Computed values

When monolayer MoSe2 on Ca2N is calculated with r2SCAN+rVV10, the work of separation without relaxation is 1.50 J m⁻², the monolayer–substrate separation is 2.66 angstrom, the work function Φ of the contact is 3.58 eV and the change in vacuum level upon adsorption of the 2D material is 0.849 eV. We ran r2SCAN+rVV10 on the NbSe<sub>2</sub>/1L-PdSe<sub>2</sub> junction and found that its work of separation without relaxation is 0.306 J m⁻², its monolayer–substrate separation is 3.10 angstrom, its work function Φ of the contact is 5.79 eV and its change in vacuum level upon adsorption of the 2D material is -0.351 eV. We ran r2SCAN+rVV10 on the Ru(0001)/1L-WSSe (Se side down) junction and found that its work of separation without relaxation is 1.19 J m⁻², its monolayer–substrate separation is 2.48 angstrom, its work function Φ of the contact is 5.16 eV and its change in vacuum level upon adsorption of the 2D material is -0.203 eV. When monolayer MoSSe (S side down) on TiS2 is calculated with r2SCAN+rVV10, the work of separation without relaxation is 0.282 J m⁻², the monolayer–substrate separation is 3.28 angstrom, the work function Φ of the contact is 5.99 eV and the change in vacuum level upon adsorption of the 2D material is -0.901 eV. When the CuZn(110)/1L-TiS<sub>3</sub> junction is calculated with r2SCAN+rVV10, the work of separation without relaxation is 0.659 J m⁻², the monolayer–substrate separation is 2.889 angstrom, the work function Φ of the contact is 4.720 eV and the change in vacuum level upon adsorption of the 2D material is 0.211 eV. We ran r2SCAN+rVV10 on monolayer PbI2 on TiC(100) and found that its work of separation without relaxation is 0.278 J m⁻², its monolayer–substrate separation is 3.45 angstrom, its work function Φ of the contact is 4.68 eV and its change in vacuum level upon adsorption of the 2D material is -0.214 eV. When the PtTe/1L-SnS junction is calculated with r2SCAN+rVV10, the work of separation without relaxation is 0.384 J m⁻², the monolayer–substrate separation is 3.222 angstrom, the work function Φ of the contact is 4.771 eV and the change in vacuum level upon adsorption of the 2D material is -0.248 eV. When the Ti(10-11)/1L-InSe junction is calculated with r2SCAN+rVV10 (remark: the sheet didn't stay whole), the work of separation without relaxation is 4.914 J m⁻², the monolayer–substrate separation is 1.385 angstrom, the work function Φ of the contact is 4.047 eV and the change in vacuum level upon adsorption of the 2D material is 1.037 eV. When the NbC(100)/1L-SnO junction is calculated with r2SCAN+rVV10, the work of separation without relaxation is 0.670 J m⁻², the monolayer–substrate separation is 2.993 angstrom, the work function Φ of the contact is 3.682 eV and the change in vacuum level upon adsorption of the 2D material is -0.193 eV. When the Ti(0001)/1L-HfS<sub>2</sub> junction is calculated with r2SCAN+rVV10 (remark: the sheet didn't stay whole), the work of separation without relaxation is 3.52 J m⁻², the monolayer–substrate separation is 1.81 angstrom, the work function Φ of the contact is 4.70 eV and the change in vacuum level upon adsorption of the 2D material is 0.234 eV. We ran r2SCAN+rVV10 on the IrO<sub>2</sub>(110)/1L-GaS junction and found that its work of separation without relaxation is 0.403 J m⁻², its monolayer–substrate separation is 2.292 angstrom, its work function Φ of the contact is 5.980 eV and its change in vacuum level upon adsorption of the 2D material is -0.351 eV. When the Ta(100)/1L-MoTe<sub>2</sub> junction is calculated with r2SCAN+rVV10 (remark: the sheet didn't stay whole), the work of separation without relaxation is 1.968 J m⁻², the monolayer–substrate separation is 2.545 angstrom, the work function Φ of the contact is 3.936 eV and the change in vacuum level upon adsorption of the 2D material is 0.307 eV. We ran r2SCAN+rVV10 on monolayer WSe2 on Au(111) and found that its work of separation without relaxation is 0.616 J m⁻², its monolayer–substrate separation is 2.95 angstrom, its work function Φ of the contact is 5.27 eV and its change in vacuum level upon adsorption of the 2D material is -0.847 eV. We ran r2SCAN+rVV10 on the In(101)/1L-SnO junction and found that its work of separation without relaxation is 0.382 J m⁻², its monolayer–substrate separation is 3.165 angstrom, its work function Φ of the contact is 3.925 eV and its change in vacuum level upon adsorption of the 2D material is -0.171 eV. When monolayer α-In2Se3 (octahedral In down) on VN(100) is calculated with r2SCAN+rVV10, the work of separation without relaxation is 0.713 J m⁻², the monolayer–substrate separation is 2.88 angstrom, the work function Φ of the contact is 3.79 eV and the change in vacuum level upon adsorption of the 2D material is 0.0121 eV.